Mn3Nb2Ta in I4/mmm, I4/mmm ordered phase, 56% dissimilar pairs by MACE-MPA-0 (machine-learned potential) => relative energy E_rel (reference: P4/mmm ordering) -0.117 meV per atom